DFT results

Ba2LaRuO6 [R-3, rhombohedral], scandium dopant on a barium site, substituted fraction x = 1/6 | r2SCAN (remark: not the ground state) | relative change in volume per atom -3.409 %